First-principles data

Task: estimate the strained cells' stresses (r²SCAN) result for AuInSnTe₄ (space group No. 82) (temperature: 900, bands: hse06, carriers: electrons, doping: 19).
Answer: longitudinal elastic constant cl (input to AMSET) 49 GPa

Q: What does strained cells' stresses (r²SCAN) give for Ga₄Ge₃SiO₈N₄ (space group No. 3) (temperature: 300, bands: hse06, carriers: electrons, doping: 19)?
A: The longitudinal elastic constant cl (input to AMSET) is 345 GPa.

Task: estimate the strained cells' stresses (r²SCAN) result for Cu₂SiSe₃ (space group No. 9).
Answer: longitudinal elastic constant cl (input to AMSET) 114 GPa

Q: What does strained cells' stresses (r²SCAN+rVV10) give for Sb₂Se₂S (space group No. 62) (temperature: 900, bands: hse06, carriers: electrons, doping: 19)?
A: The longitudinal elastic constant cl (input to AMSET) is 43 GPa.